* antifluorite Li2Te in Fm-3m, +1.2% axial strain in the [111] direction: PBE+D3 (remark: doubtful) conduction-band effective mass 0.31 m_0
* Al2BAs3 in I-4m2, -1.5% isotropic strain within the (110) plane: HSE06 calculated electronic band gap 1.35 eV
* Co3Ni2Be4B in P4/mmm: r2SCAN enthalpy of formation -0.32 eV per atom
* HfSTe in P3m1, sheet, 3-layer stack: PBE+D3(BJ) cleaving energy 0.49 J/m^2
* Ba2GaNbO6 in Fm-3m: a fit to the RPA's screening (on r2SCAN's bands) inverse screening length μ 1.46 Å⁻¹
* CsYTe2 in R-3m: r2SCAN+rVV10, with polar phonons by Feynman's polaron hole large-polaron effective mass 0.628 m_0
* BaWO2F4 in Cm: r2SCAN mean atomic volume 14.9 Å³/atom
* KCN in P4mm: r2SCAN enthalpy of formation -0.33 eV per atom; vs experiment: KCN (I, Fm-3m): formation enthalpy -113.47 kJ/mol (298.15 K, solution calorimetry)
* Na4H3F in Pm-3m: PBEsol conduction-band effective mass 0.46 m_0
* CsAgTe in Cmce: r2SCAN+rVV10 enthalpy of formation -0.73 eV per atom
* KNO3 in C2/c: r2SCAN ε(0) 5.0; vs experiment: KNO3 (niter, Pnma): static permittivity 5
* cubic RbGeI3: HSE06 calculated minimum direct energy gap 0.63 eV